First-principles data

rhombohedral BaSn₂Sb₂ [R3̄m] / r2SCAN+rVV10 / sunlight absorbed by an opaque piece: 48 % / daylight through a 10 nm film: 13 % / width of hyperbolic range: 0.00 eV / mean interband ε2 from 800 to 2500 nm: 13
tetragonal Co₂TiIn [P4/mmm] / r2SCAN / states at the Fermi level: 0.49 per eV per atom
orthorhombic ScCuSi [Pnma] / r2SCAN + spin-orbit coupling (remark: The undoped crystal's own electrons and holes change the coefficient by 10 μV/K or more up to 10²¹ per cm³ at 300 K, up to 10²¹ at 600 K and up to 10²¹ at 900 K, and the second set's often at heavier doping and lower temperature too. Those values hang on the overlap, and on giving electrons and holes the same relaxation time. r2SCAN can close a real gap. HSE06 gives these bands no gap) / undoped Seebeck coefficient (300 K): 9 μV/K / undoped Seebeck coefficient (600 K): 7 μV/K / undoped Seebeck coefficient (900 K): 5 μV/K
cubic TiMo₇ [Im3̄m] / r2SCAN / calculated band gap: 0.00 eV
trigonal W₃ZrS₇Te [P3m1], +1.6% (0001) biaxial strain / rev-vdW-DF2 / density of states within about 0.4 eV of the Fermi level: 0.177 states/eV per atom / energy relative to the unstrained cell: 7.114 meV/atom / mean in-plane stress, positive in tension: 3.593 GPa
orthorhombic samarium tritelluride [Cmcm] / r2SCAN+rVV10 / mean Bader basin volume (Sm): 19.2 Å³ / mean Bader basin volume (Te): 34.5 Å³
orthorhombic trinickel phosphide [Pnma] / r2SCAN / permittivity at 633 nm (ε1): -6.5 / permittivity at 633 nm (ε2): 17
Sc₃Ir/a-HfO₂ / r2SCAN with HSE06 band edges (remark: a learned potential made the glass; doubtful) / hole barrier: 4.486 eV
cubic Fr₂BaSrF₆ [Fm3̄m], +2% (111) biaxial strain / r2SCAN (remark: without LO-TO splitting) / highest zone-center phonon frequency: 418 cm-1
Bi2SbSe4 [Imma] / HSE06 / density of states within about 0.4 eV of the Fermi level: 0.295 states/eV per atom
cubic Al₅Se₈ [F4̄3m] / HISS / density of states within about 0.4 eV of the Fermi level: 0.392 states/eV per atom
Cu3AuS2 [P1] / r2SCAN / mean Bader charge (Cu): 0.48 e / mean Bader charge (Au): -0.01 e / mean Bader charge (S): -0.71 e
cubic Ba₂GdNpO₆ [Fm3̄m] / r2SCAN+U / electrons per atom (filled shells, Np 6d): 1.6 / band centre from the valence band top (filled shells, Np 6d): -4.30 eV / electrons per atom (filled shells, Np 5f): 3.6 / band centre from the valence band top (filled shells, Np 5f): -1.93 eV / electrons per atom (filled shells, O 2p): 4.9 / band centre from the valence band top (filled shells, O 2p): -3.26 eV
triclinic Ba₂SrInGaSn₂ [P1] / MS0 / density of states within about 0.4 eV of the Fermi level: 0.364 states/eV per atom
triclinic MgP₄O₈ [P1̄] / PBEsol (remark: doubtful) / mean electronic relative permittivity: 4.243 / long-wavelength refractive index (mean over directions): 2.060
alphaII-vanadyl phosphate, T = 300 K / r2SCAN+rVV10 / median speed (heat carriers along the best direction): 2.7 km/s / median lifetime (heat carriers along the best direction): 3.7 ps
K2SrF6 [P-1] / r2SCAN shifted to the HSE06 gap / calculated onset above band gap: 0.03 eV / onset of direct absorption at 10 per μm: 3.37 eV / direct absorption at 589 nm: 0.00 per μm / efficiency of an ideal solar cell 0.5 μm thick by direct absorption: 1.9 %
monoclinic Mg₂La₂CuAgP₄ [Cm] / mTASK / calculated band gap: 1.26 eV
AgV2(PO4)(P2O7) [C2/c] / r2SCAN+U / hole mass (along [101]): 3.8 m_e / hole mass (at 16° from [10−1]): 10 m_e / hole mass (along b): 13 m_e
hexagonal Y₅Ge₃ [P6₃/mcm], (0001) surface, outermost layer Y₃Ge₃, subsurface 2 Y / r2SCAN / work function: 3.66 eV
La2BiO2 [I4/mmm] / r2SCAN / states at the Fermi level: 0.15 per eV per atom
Li2PdRh2O6 [C2/m] / r2SCAN / distance to the next valence band: 0.03 eV
HfSiO4 [I41/amd], La on Hf's site next to a vacancy of O / r2SCAN / transition level above valence band (+1/-1): 2.83 eV / transition level above valence band (-1/-2): 5.66 eV / transition level above valence band (-2/-3): 6.32 eV
P3̄m1 MgAl₂C₂(0001)/P3̄m1 La₂O₃(0001) / r2SCAN+rVV10 / work of separation: 1.03 J/m² / shortest distance across: 1.86 Å / interface dipole: 0.822 eV
tetragonal Sr₂Rh₄Ga₃Sn [P4̄m2] / r2SCAN / width of hyperbolic range: 0.00 eV / mean interband ε2 from 800 to 2500 nm: 39
Ra3SrZn2W2O12 [R3m] / r2SCAN / distance to the next valence band: 0.00 eV
frohbergite (iron ditelluride) / r2SCAN + spin-orbit coupling (remark: The undoped crystal's own electrons and holes change the coefficient by 10 μV/K or more up to 10¹⁹ per cm³ at 600 K and up to 10²⁰ at 900 K, and the second set's often at heavier doping and lower temperature too. Those values hang on the gap, and on giving electrons and holes the same relaxation time. r2SCAN usually makes a gap too narrow) / undoped Seebeck coefficient (a, 300 K): 392 μV/K / undoped Seebeck coefficient (a, 600 K): 144 μV/K / undoped Seebeck coefficient (a, 900 K): 16 μV/K / undoped Seebeck coefficient (b, 300 K): 193 μV/K / undoped Seebeck coefficient (b, 600 K): 55 μV/K / undoped Seebeck coefficient (b, 900 K): 5 μV/K
monoclinic Nd₂PdBi [C2/c], nonmagnetic calculation / r2SCAN / density: 8.74 g/cm³ / states at Fermi level: 0.759 per eV per atom
tetragonal CaY₂In₉ [P4/mmm] / r2SCAN (remark: metallic, and in good metals electrons carry most of the heat) / bulk over shear modulus: 1.98 / longitudinal sound speed: 3.59 km/s / transverse sound speed: 1.97 km/s / mean sound speed: 2.19 km/s / Debye temperature: 224 K / minimum lattice thermal conductivity: 0.49 W/(m K)
fluorite calcium fluoride, Y(Ca) / HSE06 (remark: the host may rearrange around Y_Ca(-1)) / net spin moment (charge -1): 0 μB
molybdenite (molybdenum disulfide) [P6₃/mmc], Pb(Mo) / r2SCAN+rVV10 with HSE06 band edges / unpaired electrons (charge -1): 1 / unpaired electrons (charge -2): 0.00
K4As2Se5 [P21/c] / r2SCAN+rVV10 / formation energy: -0.95 eV/atom